Computed values

Formula; Symmetry; System; Functional; Remark; Result
Sr2Pt2Au; C2/c; -; r2SCAN; -; "interband ε2 (3 eV) 9.8; interband ε2 (5 eV) 7.3"
chalcopyrite ZnSnN2; I-42d; -; HSE06; -; calculated band gap 1.18 eV
Zn2P2S6; R-3, #148; -; r2SCAN+rVV10; -; "vibrational free energy (50 K) 47 meV/atom; vibrational free energy (100 K) 44 meV/atom; vibrational free energy (200 K) 29 meV/atom; vibrational free energy (298 K) 5 meV/atom; vibrational free energy (600 K) -109 meV/atom; vibrational free energy (1000 K) -317 meV/atom"
Cu2InAlSe4; I-4; -; the RPA on formation and cohesion (on r2SCAN's orbitals); -; cohesive energy by the RPA 3.42 eV per atom
In3TeSe3; R-3, #148; -; r2SCAN+rVV10; -; "mean phonon frequency (In) 105 cm-1; mean phonon frequency (Te) 89 cm-1; mean phonon frequency (Se) 136 cm-1"
La2Co3PdAs4; P-4m2, #115; -; r2SCAN; -; largest spin moment within a sphere 1.71 μB
MoFeGaC; P-3m1; -; r2SCAN; -; "states at the Fermi level per eV per atom of its element (Mo 4d) 0.70; states at the Fermi level per eV per atom of its element (Fe 3d) 0.78; states at the Fermi level per eV per atom of its element (Ga 4s) 0.031; states at the Fermi level per eV per atom of its element (Ga 4p) 0.10; states at the Fermi level per eV per atom of its element (C 2p) 0.080"
RbBePO4; Pna21, #33; -; r2SCAN shifted to the HSE06 gap; -; "refractive index at 589 nm (along a) 1.58; refractive index at 589 nm (along b) 1.57; refractive index at 589 nm (along c) 1.57"
TiNi2Al3; P4/mmm, #123; -; r2SCAN; -; "states at the Fermi level per eV per atom of its element (Ti 3d) 0.98; states at the Fermi level per eV per atom of its element (Ni 3d) 0.46; states at the Fermi level per eV per atom of its element (Al 3p) 0.22"
CrFe2Zn; Cmmm, #65; -; r2SCAN; -; "field gradient Vzz (Zn) -3.43 ×10²¹ V/m²; field gradient's asymmetry (Zn) 0.24; quadrupole coupling size (Zn) 10.1 MHz; highest NQR line (Zn) 3.00 MHz"
NaB3O5; Pna21, #33; -; r2SCAN; -; "electron mass (along c) 0.56 m_e; electron mass (along b) 0.59 m_e; electron mass (along a) 0.60 m_e"
Mg2Al7; P-31m, #162; -; r2SCAN; -; "reflectance (450 nm) 87 %; reflectance (550 nm) 88 %; reflectance (633 nm) 87 %; reflectance (650 nm) 87 %"
BaNiLiGa; R3m, #160; -; HSE06; -; lowest optical phonon at the zone centre (negative if imaginary) 22.26 cm⁻¹
W4Fe2C; Fd-3m, #227; -; r2SCAN; -; "nearest neighbours (W–C) 2.14 Å; nearest neighbours (W–Fe) 2.46 Å"
In0.67Zn0.33O1.34 glass; -; -; r2SCAN+rVV10; a learned potential made the glass; "density 6.498 g/cm³; Young's modulus 99.825 GPa; mean coordination of the cations 5.067; mean bond length 2.112 Å; formation energy -1.698 eV/atom"
CuAgAu14; Amm2, #38; -; r2SCAN; -; states at Fermi level with spin-orbit coupling 0.21 per eV per atom
BaO2; Fm-3m, #225; -; LDA; doubtful: a missing or small moment may come from starting with too little spin, or none; "density of states within about 0.2 eV of the Fermi level 2.633 states/eV per atom; mean Fermi velocity 1.384 10⁵ m/s; energy relative to the I4/mmm structure 942.1 meV/atom"
hexagonal LaCu2(0001) deposited on monoclinic vanadium pentoxide (001); -; -; r2SCAN+rVV10; this method failed a lab check: work of separation; work of separation 4.57 J/m²
C5FeS5; C2/c, #15; at 2 GPa; r2SCAN+rVV10; -; "lattice constant a 12.39 Å; lattice constant b 7.128 Å; lattice constant c 10.50 Å; density 2.160 g/cm³; mean distance to the nearest neighbour 1.561 Å; shortest distance from Fe to its first shell of neighbours 1.763 Å"
Au8Zn; Immm, #71; -; r2SCAN; -; volume 17.2 Å³ per atom
C6H3O2NCl2; P-1, #2; -; r2SCAN+rVV10; -; calculated least direct gap 2.45 eV
La2Yb2Te5; Pmc21, #26; -; r2SCAN+rVV10; -; volume 32.5 Å³ per atom
CdAu2F8; P4/mcc, #124; -; HSE06; -; "calculated least direct gap 3.95 eV; calculated band gap with spin-orbit coupling 3.87 eV; calculated least direct gap with spin-orbit coupling 3.87 eV"
RbFeO2; Pbca; -; r2SCAN+U; -; formation energy -1.78 eV per atom